DFT results

Pb₂HgUO₈ (lead mercury uranium oxide) [#47], (010) face
functional: r2SCAN
specific surface energy: 0.75 J/m²

intermetallic Pd₂In [#12], (110) face, 14.7 Å film
functional: r²SCAN+rVV10
specific surface energy: 1.77 J/m²

CoCaBH [#129], (001) face, no spin
functional: r2SCAN
specific surface energy: 0.81 J/m²

AgGaO₂ (silver gallium oxide) [#122], (101) face
functional: r2SCAN
remark: perhaps lowered by a distortion
specific surface energy: 1.24 J/m²

Cs₃HgCl₅ (cesium mercury chloride) [#62], (010) face, outermost layer Cs, subsurface Cl
functional: r²SCAN+rVV10
specific surface energy: 0.28 J/m²

Li₂CuSb (lithium copper antimonide) [#216], (110) face
functional: r2SCAN
specific surface energy: 0.57 J/m²

BiSc₃Te₂ (bismuth scandium telluride) [#63], (010) face
functional: PBEsol
specific surface energy: 0.77 J/m²

SrAuAs (strontium gold arsenide) [#187], (11-20) face, 4.4 Å film
functional: r2SCAN
specific surface energy: 0.82 J/m²

HfZr4Zn5 [P4/mmm], (110) surface, 4.6 Å film
functional: optB88-vdW
remark: doubtful: it includes the strain energy of another functional's geometry
specific surface energy: 1.80 J/m²

CdGeAsP [#24], (001) face
functional: r2SCAN
remark: may be polar
specific surface energy: 0.78 J/m²

HgCu₂SiSe₄ [#31], (110) face
functional: r2SCAN
specific surface energy: 0.20 J/m²

double perovskite InAgCs₂F₆ [#225], (331) face
functional: r2SCAN
specific surface energy: 0.43 J/m²

YCI [#12], (001) face, outermost layer I, subsurface Y
functional: r²SCAN+rVV10
specific surface energy: 0.12 J/m²

Sr₄NiOsO₈ (strontium nickel osmium oxide) [#65], (100) face
functional: r2SCAN
specific surface energy: 0.88 J/m²

intermetallic LiNdBi [#62], (010) face
functional: r²SCAN+rVV10
specific surface energy: 0.90 J/m²

FeAlN2 [Pna21], (001) surface
functional: r2SCAN
remark: may be polar
specific surface energy: 2.11 J/m²